Task: estimate the r2SCAN meta-GGA result for the 99Ru Mössbauer resonance in GaRhRuFe (space group F-43m).
Answer: isomer shift against Ru metal (Ru) -0.49 mm/s and quadrupole coupling (Ru) 0.00 mm/s

Q: What does r2SCAN meta-GGA give for the 99Ru Mössbauer spectrum of CaRuF5 (space group C2/c)?
A: The isomer shift against Ru metal (Ru) is -0.77 mm/s, the quadrupole coupling (Ru) is -1.40 mm/s, the field gradient Vzz (Ru) is -18.1 ×10²¹ V/m² and the field gradient's asymmetry (Ru) is 0.61.

Q: What does r2SCAN meta-GGA give for the 99Ru Mössbauer resonance in Ru2USi2 (space group I4/mmm)?
A: The isomer shift against Ru metal (Ru) is -0.24 mm/s, the quadrupole coupling (Ru) is 0.18 mm/s, the field gradient Vzz (Ru) is 2.37 ×10²¹ V/m² and the field gradient's asymmetry (Ru) is 0.00.

Q: What does r2SCAN meta-GGA give for the 99Ru Mössbauer resonance in IrRuFeV (space group Pmmm)?
A: The isomer shift against Ru metal (Ru) is -0.03 mm/s, the quadrupole coupling (Ru) is 0.47 mm/s, the field gradient Vzz (Ru) is 6.07 ×10²¹ V/m² and the field gradient's asymmetry (Ru) is 0.96.

Q: What does r2SCAN meta-GGA give for the 99Ru Mössbauer resonance in AlRuSc (space group Imma)?
A: The isomer shift against Ru metal (Ru) is -0.14 mm/s, the quadrupole coupling (Ru) is -1.07 mm/s, the field gradient Vzz (Ru) is -13.8 ×10²¹ V/m² and the field gradient's asymmetry (Ru) is 0.36.

Task: estimate the r2SCAN meta-GGA result for the 99Ru Mössbauer resonance in RuOF2 (space group P21/c).
Answer: isomer shift against Ru metal (Ru) -0.38 mm/s, quadrupole coupling (Ru) 0.80 mm/s, field gradient Vzz (Ru) 10.3 ×10²¹ V/m² and field gradient's asymmetry (Ru) 0.68

Q: What does r2SCAN meta-GGA give for the 99Ru Mössbauer spectrum of BaRuGe2 (space group P21/m)?
A: The isomer shift against Ru metal (Ru) is -0.44 mm/s, the quadrupole coupling (Ru) is -0.13 mm/s, the field gradient Vzz (Ru) is -1.68 ×10²¹ V/m² and the field gradient's asymmetry (Ru) is 0.55.

Task: estimate the r2SCAN meta-GGA result for the 99Ru Mössbauer spectrum of Sc5Ru2 (space group C2/c).
Answer: isomer shift against Ru metal (Ru) 0.38 mm/s, quadrupole coupling (Ru) 0.49 mm/s, field gradient Vzz (Ru) 6.37 ×10²¹ V/m² and field gradient's asymmetry (Ru) 0.25